Crystal	Functional	Remark	Theoretical E<sub>g</sub> of the dielectric [eV]
amorphous P0.6Al0.4O2.1 on GaN	dielectric-dependent PBE0	a learned potential made the glass	9.245
amorphous DyGaO3 on GaN	dielectric-dependent PBE0	a learned potential made the glass; 4f levels left out	5.321
a-Be<sub>0.9</sub>Si<sub>0.1</sub>O<sub>1.1</sub> gate dielectric on Si	dielectric-dependent PBE0	a learned potential made the glass; this method failed its lab check	8.483